crystal & space group & theory & result \\
\hline
YCuBC & P4/nmm & GGA-PBEsol & volume of the unit cell 97.98 Å³; number of atoms in the cell 8; volume per atom 12.25 Å³ \\
AlGaScN$_{3}$ & P3m1 & GGA-PBE & volume of the conventional unit cell 74.08 Å³; number of atoms in the cell 6 \\
ruarsite (RuAsS) & P21/c & PET-MAD-S 1.6 (machine-learned potential) & unit cell volume (12 atoms) 195.5 Å³ \\
4H-Ag & - & GFN1-xTB (tight binding) & unit cell volume 75.64 Å³; number of atoms in the cell 4 \\
Al$_{4}$InBN$_{6}$ & Cm & MACE-MPA-0 (machine-learned potential) & cell volume V 255.2 Å³; number of formula units Z 2 \\
MgHg$_{4}$S$_{4}$Te & Imm2 & HISS & unit-cell volume (20 atoms) 528.6 Å³; volume per atom 26.43 Å³ \\
Mg4CuIn & C2/c & GGA-PBEsol & cell volume (Z = 4) 491.9 Å³; volume per atom 20.50 Å³ \\
Ga$_{3}$InN$_{3}$As & P3m1 & LDA & cell volume (8 atoms) 117.4 Å³ \\
GaCo$_{4}$Fe$_{7}$ & P4/mmm & r²SCAN & volume of the conventional unit cell 138.4 Å³; number of formula units Z 1 \\
Zr$_{3}$NO & R-3 & MACE-MPA-0 (machine-learned potential) & unit cell volume (hexagonal axes, Z = 6) 442.6 Å³ \\
BiGa & Pm-3m & MACE-MPA-0 (machine-learned potential) & cell volume V (2 atoms) 51.12 Å³ \\
YLiTe$_{2}$ & I4$_{1}$/amd & HSEsol+SOC & unit cell volume (Z = 4) 445.7 Å³; volume per atom 27.86 Å³ \\